First-principles data

Crystal	Symmetry	Functional	Unit cell volume (12 atoms) [Å³]
orthorhombic CaGeSi	Imma	SG4	230.9
HfZnSi	I4/mmm	DFT (r2SCAN)	192.6